Simulation summary

Cd2 Na14 O9 [P$\bar{3}$, no. 147]; r2SCAN; distance to the next valence band: 0.00 eV
KSF5 [Cc]; r2SCAN; distance to the next valence band: 0.00 eV
As3 In1 O9 [Cc, no. 9]; r2SCAN; distance to the next valence band: 0.04 eV
NaPaOS2 [Cmcm]; r2SCAN; distance to the next valence band: 0.67 eV
N1 Na1 O1 [P2$_1$/c, no. 14]; r2SCAN; distance to the next valence band: 0.00 eV
C$_{14}$H$_{36}$Cd$_2$Cl$_8$N$_6$ [P$\bar{1}$, no. 2]; r²SCAN+rVV10; distance to the next valence band: 0.02 eV
BaAlSiH [P3m1]; r2SCAN; distance to the next valence band: 0.02 eV
SrCaAg2Cl6 [R3]; r²SCAN+rVV10; distance to the next valence band: 0.00 eV
TmSc3(BO3)4 [P-1]; r2SCAN; distance to the next valence band: 0.01 eV
C$_{14}$H$_{12}$Cl$_2$OS [P1, no. 1]; r²SCAN+rVV10; distance to the next valence band: 0.02 eV
AgNb3O8 [P21/c]; r2SCAN; distance to the next valence band: 0.00 eV
C11H14O3S2 [P21]; r²SCAN+rVV10; distance to the next valence band: 0.22 eV
LaAsO3 [R3m]; r2SCAN; distance to the next valence band: 0.19 eV
Bi1 Nb1 O6 Ti1 [P1, no. 1]; r2SCAN; distance to the next valence band: 0.17 eV
C$_{14}$H$_8$N$_4$S$_6$ [P$\bar{1}$, no. 2]; r²SCAN+rVV10; distance to the next valence band: 0.15 eV
Sr2SnSe4 [P21/c]; r²SCAN+rVV10; distance to the next valence band: 0.07 eV
Cd3 K2 O4 [C2/c, no. 15]; r2SCAN; distance to the next valence band: 0.01 eV
Ca1 Mg1 O6 Ti2 [C2/c, no. 15]; r2SCAN; distance to the next valence band: 0.00 eV
As1 Cu1 O4 Tl2 [P2$_1$, no. 4]; r2SCAN; distance to the next valence band: 0.47 eV
Al1 Ca2 Na5 O16 P4 [Cc, no. 9]; r2SCAN; distance to the next valence band: 0.00 eV
Ba2 Po2 S2 Si1 [P2$_1$/m, no. 11]; r²SCAN+rVV10; distance to the next valence band: 0.52 eV
Al4 Ba1 Te7 [Pmn2$_1$, no. 31]; r²SCAN+rVV10; distance to the next valence band: 0.00 eV
I6 Sb1 Sr1 Tl1 [P312, no. 149]; r²SCAN+rVV10; distance to the next valence band: 0.62 eV
Be1 P1 [C2/m, no. 12]; r2SCAN; distance to the next valence band: 0.44 eV